Calculated properties

r2SCAN gives NaGe$_2$N$_3$ (Cmc2$_1$) (at T = 600 K) a phonon frequency below which 50% of the heat is carried of 75 cm-1 and a phonon frequency below which 90% of the heat is carried of 224 cm-1.

r²SCAN+U gives vanadium dioxide(M1) (at T = 300 K) a phonon frequency below which 50% of the heat is carried of 128 cm-1 and a phonon frequency below which 90% of the heat is carried of 309 cm-1.

r2SCAN gives CuNb2O6 (Pbcn) (at 600 K) a phonon frequency below which 50% of the heat is carried of 74 cm-1 and a phonon frequency below which 90% of the heat is carried of 283 cm-1.

r2SCAN predicts that Cu$_2$InGaS$_4$ (I-4) (at T = 600 K) has a phonon frequency below which 50% of the heat is carried of 38 cm-1 and a phonon frequency below which 90% of the heat is carried of 62 cm-1.

r2SCAN predicts that InIrSe$_3$ (C2/m) (at T = 300 K) has a phonon frequency below which 50% of the heat is carried of 33 cm-1 and a phonon frequency below which 90% of the heat is carried of 81 cm-1.

r²SCAN+U predicts that AgNi$_2$TeO$_6$ (P1) (at T = 300 K) has a phonon frequency below which 50% of the heat is carried of 57 cm-1 and a phonon frequency below which 90% of the heat is carried of 123 cm-1.

r2SCAN predicts that Sc$_4$Zr$_3$O$_{12}$ (scandium zirconate) (P-1) (at T = 600 K) has a phonon frequency below which 50% of the heat is carried of 59 cm-1 and a phonon frequency below which 90% of the heat is carried of 247 cm-1.

r²SCAN+U gives ZnCoCr$_4$O$_8$ (F-43m) (at T = 600 K) a phonon frequency below which 50% of the heat is carried of 81 cm-1 and a phonon frequency below which 90% of the heat is carried of 239 cm-1.

r²SCAN+rVV10 gives CaSnI4 (C2/m) (at 300 K) a phonon frequency below which 50% of the heat is carried of 29 cm-1 and a phonon frequency below which 90% of the heat is carried of 83 cm-1.

r2SCAN gives In$_3$GaN$_4$ (Cm) (at T = 600 K) a phonon frequency below which 50% of the heat is carried of 74 cm-1 and a phonon frequency below which 90% of the heat is carried of 157 cm-1.

r2SCAN gives CdO (cadmium(II) oxide) (I4/mcm) (at T = 300 K) a phonon frequency below which 50% of the heat is carried of 36 cm-1 and a phonon frequency below which 90% of the heat is carried of 127 cm-1.

r²SCAN+rVV10 predicts that MgGaAlTeSe$_3$ (P1) (at T = 600 K) has a phonon frequency below which 50% of the heat is carried of 37 cm-1 and a phonon frequency below which 90% of the heat is carried of 84 cm-1.

r²SCAN+U predicts that MnPtSbO$_6$ (C2/c) (at T = 600 K) has a phonon frequency below which 50% of the heat is carried of 81 cm-1 and a phonon frequency below which 90% of the heat is carried of 219 cm-1.

r²SCAN+U gives CoMn$_3$O$_8$ (P6$_3$mc) (at T = 600 K) a phonon frequency below which 50% of the heat is carried of 91 cm-1 and a phonon frequency below which 90% of the heat is carried of 216 cm-1.

r²SCAN+rVV10 gives Cu2WSe4 (I-42m) (at 300 K) a phonon frequency below which 50% of the heat is carried of 41 cm-1 and a phonon frequency below which 90% of the heat is carried of 83 cm-1.

r²SCAN+rVV10 gives Pb2HgO2I2 (C2/m) (at 300 K) a phonon frequency below which 50% of the heat is carried of 36 cm-1 and a phonon frequency below which 90% of the heat is carried of 86 cm-1.

r2SCAN predicts that Y$_2$BiO$_2$ (I4/mmm) (at T = 300 K) has a phonon frequency below which 50% of the heat is carried of 123 cm-1 and a phonon frequency below which 90% of the heat is carried of 469 cm-1.

r2SCAN predicts that orthorhombic Gd$_2$TiO$_5$ (at T = 600 K) has a phonon frequency below which 50% of the heat is carried of 49 cm-1 and a phonon frequency below which 90% of the heat is carried of 186 cm-1.

r2SCAN gives ilmenite-type ZnSiO3 (R-3) (at 600 K) a phonon frequency below which 50% of the heat is carried of 94 cm-1 and a phonon frequency below which 90% of the heat is carried of 476 cm-1.

r²SCAN+rVV10 gives SrMg$_5$Bi$_4$ (P-3m1) (at T = 300 K) a phonon frequency below which 50% of the heat is carried of 38 cm-1 and a phonon frequency below which 90% of the heat is carried of 79 cm-1.

r²SCAN+rVV10 predicts that CdIn$_4$P$_4$Se (R3m) (at T = 300 K) has a phonon frequency below which 50% of the heat is carried of 52 cm-1 and a phonon frequency below which 90% of the heat is carried of 88 cm-1.

r2SCAN gives ZrF$_4$ (zirconium fluoride) (P2$_1$/c) (at T = 600 K) a phonon frequency below which 50% of the heat is carried of 67 cm-1 and a phonon frequency below which 90% of the heat is carried of 201 cm-1.

r²SCAN+U gives pyrochlore Tl$_2$Mn$_2$O$_7$ (at T = 600 K) a phonon frequency below which 50% of the heat is carried of 60 cm-1 and a phonon frequency below which 90% of the heat is carried of 456 cm-1.

r²SCAN+U gives double perovskite NiO<sub>6</sub>RuY<sub>2</sub> (at 300 K) a phonon frequency below which 50% of the heat is carried of 64 cm-1 and a phonon frequency below which 90% of the heat is carried of 204 cm-1.

r²SCAN+rVV10 gives InAlAs$_2$ (R3m) (at T = 300 K) a phonon frequency below which 50% of the heat is carried of 51 cm-1 and a phonon frequency below which 90% of the heat is carried of 115 cm-1.

r²SCAN+rVV10 gives InPSe2S2 (P1, No. 1) (at T = 600 K) a phonon frequency below which 50% of the heat is carried of 33 cm-1 and a phonon frequency below which 90% of the heat is carried of 53 cm-1.

r²SCAN+rVV10 predicts that SrBr$_2$ (strontium bromide) (Pnma) (at T = 300 K) has a phonon frequency below which 50% of the heat is carried of 30 cm-1 and a phonon frequency below which 90% of the heat is carried of 92 cm-1.

r2SCAN gives NaSr$_4$B$_3$N$_6$ (Im-3m) (at T = 300 K) a phonon frequency below which 50% of the heat is carried of 69 cm-1 and a phonon frequency below which 90% of the heat is carried of 159 cm-1.

r2SCAN predicts that La$_3$YSc$_4$O$_{12}$ (Pm) (at T = 300 K) has a phonon frequency below which 50% of the heat is carried of 54 cm-1 and a phonon frequency below which 90% of the heat is carried of 223 cm-1.

r2SCAN gives La$_4$N$_2$S$_3$ (Pnnm) (at T = 300 K) a phonon frequency below which 50% of the heat is carried of 50 cm-1 and a phonon frequency below which 90% of the heat is carried of 138 cm-1.

r²SCAN+rVV10 gives Ag$_2$CdSnTe$_3$S (Cm) (at T = 300 K) a phonon frequency below which 50% of the heat is carried of 18 cm-1 and a phonon frequency below which 90% of the heat is carried of 70 cm-1.

r2SCAN gives BaYbSi$_4$N$_7$ (P6$_3$mc) (at T = 300 K) a phonon frequency below which 50% of the heat is carried of 67 cm-1 and a phonon frequency below which 90% of the heat is carried of 211 cm-1.